First-principles data

rhombohedral calcium nitride bromide (Ca2NBr) [R-3m], hole carriers; r2SCAN+SOC (remark: The holes are so heavy that they may hop rather than move in bands, which the calculation assumes); maximum S²σ/τ at 300 K 28 ×10¹⁰ W/(m K² s); maximum S²σ/τ at 600 K 28 ×10¹⁰ W/(m K² s); maximum S²σ/τ at 900 K 29 ×10¹⁰ W/(m K² s)
rhombohedral NdZnPO [R-3m], electron transport; r2SCAN+SOC; maximum S²σ/τ at 300 K 17 ×10¹⁰ W/(m K² s); maximum S²σ/τ at 600 K 47 ×10¹⁰ W/(m K² s); maximum S²σ/τ at 900 K 68 ×10¹⁰ W/(m K² s)